Computed values

formula, symmetry, functional, remark, alloy formation enthalpy from the P-4m2 parent compounds Si₄CGe₃ and Si₄CSn₃ [meV per atom]
Si4CSn2Ge, P-4m2, rMS-RPBEl, doubtful: it includes the strain energy of another functional's geometry, 28.03